Calculated properties

Crystal & Space group & Theory & n(Ba 5p) per atom summed over filled states & Occupied Ba 5p band centre relative to E$_F$ [eV] & n(Au 5d) per atom summed over filled states & Occupied Au 5d band centre relative to E$_F$ [eV] & n(Sn 5s) per atom summed over filled states & Occupied Sn 5s band centre relative to E$_F$ [eV] \\
\hline
Au1 Ba6 Sn2 & #14 & r²SCAN & 6.0 & -14.52 & 9.8 & -5.01 & 1.8 & -6.51 \\